Calculations on ScTi9N9 (P-1) with DFT-r2SCAN yield a negative of the reaction energy with solid Cu of 0.00 eV per Cu atom and a first-step copper uptake by weight of starting material of 0.0 %.